First-principles data

When monoclinic Os2NiLa6Br3 [C2/m] is calculated with r2SCAN+rVV10, the average interband dielectric loss factor ε″ over the 800–2500 nm band is 13.
When tetragonal MgLaGe2 [I4_1/amd] is calculated with r2SCAN meta-GGA, the average interband dielectric loss factor ε″ over the 800–2500 nm band is 30.
When rhombohedral In4La2CaBa [R-3m] is calculated with r2SCAN meta-GGA, the average interband dielectric loss factor ε″ over the 800–2500 nm band is 28.
When tetragonal InYLa2N [P4/mmm] is calculated with r2SCAN+rVV10, the average interband dielectric loss factor ε″ over the 800–2500 nm band is 19.
When trigonal InPt2S3 [P-3m1] is calculated with r2SCAN meta-GGA, the average interband dielectric loss factor ε″ over the 800–2500 nm band is 29.
When IrPt2Au [R-3m] is calculated with r2SCAN meta-GGA, the average interband dielectric loss factor ε″ over the 800–2500 nm band is 80.
We ran r2SCAN meta-GGA on tetragonal CrW2V [P4/mmm] and found that its average interband dielectric loss factor ε″ over the 800–2500 nm band is 37.
We ran r2SCAN meta-GGA on orthorhombic Al6PdRu5 [Immm] and found that its average interband dielectric loss factor ε″ over the 800–2500 nm band is 18.
We ran r2SCAN meta-GGA on La2RhIn [Cmcm] and found that its average interband dielectric loss factor ε″ over the 800–2500 nm band is 32.
When trigonal AuSbTe [P3m1] is calculated with r2SCAN+rVV10, the average interband dielectric loss factor ε″ over the 800–2500 nm band is 93.
When trigonal Ti2GaSr3O9 [P-3m1] is calculated with r2SCAN meta-GGA, the average interband dielectric loss factor ε″ over the 800–2500 nm band is 0.70.
When ScTiAl2 [P4/mmm] is calculated with r2SCAN meta-GGA, the average interband dielectric loss factor ε″ over the 800–2500 nm band is 26.
When Pt5Ge [C2/m] is calculated with r2SCAN meta-GGA, the average interband dielectric loss factor ε″ over the 800–2500 nm band is 56.
We ran r2SCAN meta-GGA on tetragonal Zn5Zr4Y [P4/mmm] and found that its average interband dielectric loss factor ε″ over the 800–2500 nm band is 30.
When orthorhombic Cu10LaBa [Pmmm] is calculated with r2SCAN meta-GGA, the average interband dielectric loss factor ε″ over the 800–2500 nm band is 43.
When rhombohedral VPdS2 [R3m] is calculated with r2SCAN meta-GGA, the average interband dielectric loss factor ε″ over the 800–2500 nm band is 13.
When tetragonal Nb2TaB2 [P4/mbm] is calculated with r2SCAN meta-GGA, the average interband dielectric loss factor ε″ over the 800–2500 nm band is 32.
When 211 MAX phase AlTa2C is calculated with r2SCAN meta-GGA, the average interband dielectric loss factor ε″ over the 800–2500 nm band is 20.
We ran r2SCAN meta-GGA on orthorhombic Ru6ZrSc5 [Immm] and found that its average interband dielectric loss factor ε″ over the 800–2500 nm band is 11.
We ran r2SCAN meta-GGA on monoclinic Cu2Pd4B [C2/m] and found that its average interband dielectric loss factor ε″ over the 800–2500 nm band is 29.
We ran r2SCAN meta-GGA on tetragonal In3Sc2Ca [P4/mmm] and found that its average interband dielectric loss factor ε″ over the 800–2500 nm band is 35.
We ran r2SCAN meta-GGA on tetragonal Ag4SbS5 [I4/m] and found that its average interband dielectric loss factor ε″ over the 800–2500 nm band is 27.
When orthorhombic RuZr3O [Cmcm] is calculated with r2SCAN meta-GGA, the average interband dielectric loss factor ε″ over the 800–2500 nm band is 37.
When Pd4Cu3Ag2 [C2/m] is calculated with r2SCAN meta-GGA, the average interband dielectric loss factor ε″ over the 800–2500 nm band is 28.
We ran r2SCAN meta-GGA on La3Pt8In [R3m] and found that its average interband dielectric loss factor ε″ over the 800–2500 nm band is 34.
We ran r2SCAN meta-GGA on tetragonal Zn6AgNb [P4/mmm] and found that its average interband dielectric loss factor ε″ over the 800–2500 nm band is 24.
We ran r2SCAN+rVV10 on tetragonal BiAu2BaSb [P4/nmm] and found that its average interband dielectric loss factor ε″ over the 800–2500 nm band is 19.
When tetragonal Fe4Ti5Hf [P4/mmm] is calculated with r2SCAN meta-GGA, the average interband dielectric loss factor ε″ over the 800–2500 nm band is 32.
We ran r2SCAN meta-GGA on tetragonal AlInIr2 [P4/mmm] and found that its average interband dielectric loss factor ε″ over the 800–2500 nm band is 18.
When orthorhombic Co2Sc6Si [Immm] is calculated with r2SCAN meta-GGA, the average interband dielectric loss factor ε″ over the 800–2500 nm band is 38.
When trigonal Rh2FeO6 [P-31m] is calculated with r2SCAN+U, the average interband dielectric loss factor ε″ over the 800–2500 nm band is 12.
When Cr2Ni9Rh [P4/mmm] is calculated with r2SCAN meta-GGA, the average interband dielectric loss factor ε″ over the 800–2500 nm band is 61.